First-principles data

- CaCoMnO5 (#2), element: Li: r2SCAN+U mean potential for lithium intercalation 3.57 V, interstitial lithium storage capacity 56 mAh/g